DFT results

[PBEsol on HSE06 bands+SOC] ordered AlSb0.5As0.5 [P-4m2], free holes: density of states mass of all valleys at 300 K = 0.32 m_e, effective density of states at 300 K = 0.46 ×10¹⁹ per cm³, modelled Seebeck coefficient at 1e18 per cm3 at 300 K = 310 μV/K, modelled highest power factor at 300 K = 14 μW/(cm K²), electronic permittivity = 9.40, static permittivity = 11.1
[PBEsol on HSE06 bands+SOC] ordered In0.25Al0.75Sb [P-43m], free holes: density of states mass of all valleys at 300 K = 0.63 m_e, effective density of states at 300 K = 1.2 ×10¹⁹ per cm³, modelled Seebeck coefficient at 1e18 per cm3 at 300 K = 390 μV/K, modelled highest power factor at 300 K = 24 μW/(cm K²), electronic permittivity = 11.0, static permittivity = 12.5
[PBEsol on HSE06 bands+SOC] ordered ZnSe0.25S0.75 [P-43m], free holes: density of states mass of all valleys at 300 K = 1.2 m_e, effective density of states at 300 K = 3.4 ×10¹⁹ per cm³, modelled Seebeck coefficient at 1e18 per cm3 at 300 K = 480 μV/K, modelled highest power factor at 300 K = 8.9 μW/(cm K²), electronic permittivity = 5.40, static permittivity = 8.6